Simulation summary

We ran r²SCAN with HSE06 band edges on a Ni_Mg center in MgBi2O4 [#12] and found that its ZPL energy for electron capture by the +1 charge state is 2.01 eV, its reorganization energy for electron capture by the q = +1 defect is 1.07 eV, its mean phonon energy ħω for electron capture at q = +1 is 55 meV, its lower bound on the Huang–Rhys factor S for electron capture in charge state +1 is 19.5 and its PL peak position for radiative electron capture by the +1 charge state is 0.94 eV. We ran SG4 on a Hf_Ta center (site 3 of 3) in MoW4Ta5 [#123] (1/20 substitution) (remark: doubtful: it includes the strain energy of another functional's geometry) and found that its energy of substitution is 0.57 eV. We ran DFT (r2SCAN) on PbNiLu [#189] (remark: metallic, and in good metals electrons carry most of the heat) and found that its ratio of bulk modulus to shear modulus is 1.99, its longitudinal speed of sound is 3.64 km s⁻¹, its sound velocity vT (shear mode) is 1.99 km s⁻¹, its mean sound velocity vm is 2.22 km s⁻¹, its Debye temperature is 245 K and its lower limit of lattice thermal conductivity is 0.58 W m-1 K-1. When AlGa4InN6 [#156] is calculated with PET-OMAD-S (machine-learned potential), the bulk modulus is 170 GPa. When Cr4FeCdS8 [#216] is calculated with DFT (r2SCAN), the saturation magnetization is 0.36 T. We ran DFT (r2SCAN) on RaLa2H8 [Immm] and found that its effective electron mass in the a direction is 0.80 m_e, its electron effective mass me* along the c direction is 1.5 m_e and its b-axis electron effective mass is 1.9 m_e. When WSrBa2O6 [#225] is calculated with DFT (r2SCAN), the first-neighbor distance r(W–O) is 1.92 Å, the first-neighbor distance r(Sr–O) is 2.38 Å and the first-neighbor distance r(Ba–O) is 3.05 Å. We ran DFT (r2SCAN) on Bi3Zr13 [#38] and found that its (ρλ)_max (worst transport axis) is 51.6 ×10⁻¹⁶ Ω m². When PaGeO4Cl [#12] is calculated with DFT (r2SCAN), the V/N is 16.1 Å3/atom. When Ti2V [P21/m] is calculated with DFT (r2SCAN), the calculated bandgap energy is 0.00 eV. We ran PET-OMat-S (machine-learned potential) on CoAgNa2Cl6 [#164] and found that its ΔEf is -1.16 eV/atom. When CoLaSb2 [#129] is calculated with DFT (PBEsol), the magnetization M is 0.20 μB per atom. We ran DFT (r2SCAN) on the 121Sb Mössbauer spectrum of NiPd3Sb2 [Cmc21] and found that its average isomer shift relative to InSb is 1.39 mm/s. When electrons as charge carriers in CuBiO2 [#11] is calculated with HSE06 + SOC, the (S²σ/τ)_max at T = 300 K subject to abs(S) ≥ 100 μV/K is 3.0 ×10¹⁰ W/(m K² s), the (S²σ/τ)_max at T = 600 K subject to abs(S) ≥ 100 μV/K is 8.3 ×10¹⁰ W/(m K² s) and the (S²σ/τ)_max at T = 900 K subject to abs(S) ≥ 100 μV/K is 23 ×10¹⁰ W/(m K² s). We ran r²SCAN+rVV10 on BaGeS2 [P21/c] (at 600 K) and found that its median mean free path (MFP) of heat-conducting phonons is 2.5 nm, its median group velocity of heat-carrying phonons is 1.5 km s⁻¹ and its median lifetime of heat-carrying phonons is 1.7 ps. We ran DFT (r2SCAN) on the (001) Pd2Fe surface [#139] (top layer Pd, then Fe) and found that its azimuthally averaged tensile surface stress is 1.3 N/m. When Rh4ZrSr2Sb3 [#115] is calculated with DFT (r2SCAN), the Im ε_inter at ħω = 3 eV is 11 and the Im ε_inter at ħω = 5 eV is 6.5. We ran DFT (r2SCAN) on In5Cu2Sc4 [#10] and found that its avg. Bader vol. (Sc) is 12.3 Å^3, its avg. Bader vol. (Cu) is 19.7 Å^3 and its avg. Bader vol. (In) is 28.0 Å^3. We ran MACE-MPA-0 (machine-learned potential) on Cu4YMg [#216] and found that its ΔEf is -0.23 eV/atom. We ran MACE-MPA-0 (machine-learned potential) on InCdLiSe3 [#1] and found that its G_Hill is 14.01 GPa, its aggregate Young's modulus Y (VRH) is 36.67 GPa, its polycrystalline Poisson's ratio ν (Hill average) is 0.309, its polycrystalline longitudinal sound velocity is 3.294 km s⁻¹, its S-wave velocity of the polycrystalline material is 1.733 km s⁻¹ and its elastic-constant Debye temperature TD is 190.1 K. When Ir5Rh5Fe2 [#2] is calculated with DFT (r2SCAN), the magnitude of the Fe spin magnetic moment with spin-orbit coupling is 3.24 Bohr magnetons. When Fe6AlGe [P4/mmm] is calculated with MACE-MPA-0 (machine-learned potential), the minimum optical phonon frequency ω_min at the Γ point (imaginary modes negative) is 137.1 cm^-1. When Al6CuRu5 [#71] is calculated with DFT (r2SCAN), the 44 component of the elastic stiffness tensor in Voigt notation is 131 GPa, the 55 component of the elastic stiffness tensor in Voigt notation is 114 GPa and the 66 component of the elastic stiffness tensor in Voigt notation is 116 GPa. When SrCeZn4 [Imm2] is calculated with DFT (r2SCAN), the ΔEf is -0.29 eV/atom.